hexagonal Mo4ZnC2P [P-6m2] by r²SCAN => cell volume (8 atoms) 103.7 Å³, volume per atom 12.97 Å³
LaGa6Pd [P4/mmm] by optB88-vdW => volume of the conventional unit cell (8 atoms) 159.1 Å³
monoclinic HfO2 [P21/c] by CHGNet 0.3.0 (machine-learned potential) => volume of the conventional unit cell 140.5 Å³, number of atoms in the cell 12, volume per atom 11.71 Å³
BaCu2Ga5 [C2/m] by PBEsol => conventional cell volume (Z = 2) 292.1 Å³, volume per atom 18.25 Å³
rhombohedral RbBe4P3 [R-3m] by PBEsol => cell volume (hexagonal axes, 24 atoms) 379.9 Å³
monoclinic FeTe [C2/m] by r²SCAN+rVV10 => conventional cell volume (8 atoms) 204.9 Å³, volume per atom 25.61 Å³
Al5P3Sb2 [R3m] by r²SCAN => unit cell volume (hexagonal axes) 715.3 Å³, number of atoms in the cell 30
tetragonal HfPd9Al2 [P4/mmm] by r²SCAN => unit-cell volume 179.4 Å³, number of atoms in the cell 12
cubic AlCr3S4 [Pm-3m] by r²SCAN => unit cell volume (Z = 1) 130.2 Å³
tetragonal IrRh2Pt12 [I4/m] by PBEsol => volume of the conventional unit cell 442.4 Å³, number of formula units Z 2, volume per atom 14.75 Å³
B2 NiAl [Pm-3m] by PBE => volume of the conventional unit cell (2 atoms) 24.21 Å³
tetragonal RuCuTi2 [P4/mmm] by r²SCAN => cell volume V 57.31 Å³, number of atoms in the cell 4
orthorhombic V2Ru5Ir [Amm2] by HSE06 => volume of the unit cell (Z = 2) 212.2 Å³
orthorhombic LaBa2Cu3O7 by PBEsol => unit cell volume (13 atoms) 177.1 Å³, volume per atom 13.63 Å³
hexagonal AuGaSeTe [P-6m2] by r²SCAN+D3(BJ) => volume of the conventional unit cell (8 atoms) 225.9 Å³
Ga5N4Sb [I-4m2] by PBEsol => cell volume V 285.9 Å³, number of formula units Z 2
HfZr5N6 [C2/m] by PET-OMat-S (machine-learned potential) => unit cell volume (24 atoms) 289.4 Å³, volume per atom 12.06 Å³
IrCu8 [I4/mmm] by r²SCAN => unit cell volume (18 atoms) 212.8 Å³
C10H22MnN4O16P4 [P-1] by vdW-DF-C09 => conventional cell volume (57 atoms) 504.1 Å³
tetragonal LaPd3B [P4mm] by r²SCAN => cell volume (5 atoms) 83.10 Å³
tetragonal Cu2O2(SeO4) [P42/mcm] by r²SCAN+rVV10 => volume of the unit cell (Z = 2) 213.8 Å³, volume per atom 11.88 Å³
wurtz-stannite Cu2HgSiS4 by PBEsol => cell volume (16 atoms) 301.0 Å³
Ti5Ta3N8 [Im-3m] by r²SCAN => cell volume V (64 atoms) 636.8 Å³, volume per atom 9.950 Å³
orthorhombic K4P3 [Cmcm] by PBEsol => cell volume V (28 atoms) 821.4 Å³, volume per atom 29.34 Å³
hexagonal TiN [P-6m2] by PET-OMat-S (machine-learned potential) => unit cell volume (2 atoms) 19.72 Å³
tetragonal BaSrFe2O6 [P4/mmm] by r²SCAN => unit cell volume 117.2 Å³, number of atoms in the cell 10, volume per atom 11.72 Å³
Mo3S4Se2 [P3m1] by rev-vdW-DF2 => cell volume V (Z = 1) 173.4 Å³, volume per atom 19.27 Å³
PtCrO2 [R-3m] by PBE (remark: not the ground state) => unit cell volume (hexagonal axes, 12 atoms) 137.7 Å³, volume per atom 11.48 Å³
SrRhAs [P213] by PBEsol => cell volume V 272.2 Å³, number of formula units Z 4, volume per atom 22.68 Å³
rhombohedral Al4PBiSb2 [R3m] by r²SCAN => unit-cell volume (hexagonal axes, 24 atoms) 665.0 Å³, volume per atom 27.71 Å³
Cs2CaMgAs2 [P-4m2] by PET-OMat-S (machine-learned potential) => volume of the conventional unit cell (Z = 1) 208.7 Å³, volume per atom 34.78 Å³
tetragonal FePtPdMn [I-4m2] by SevenNet-l3i5 (machine-learned potential) (remark: not the ground state) => unit cell volume (8 atoms) 115.4 Å³, volume per atom 14.43 Å³